{"formula": "Cs4Pb9", "sg": "P21/c, monoclinic", "xc": "r2SCAN", "distance between nearest lead atoms [Å]": 3.09, "closest Cs–Pb contact distance [Å]": 3.88}